Computed values

silicon-V
functional: PBE
unit cell volume (1 atom): 15.09 Å³
volume per atom: 15.09 Å³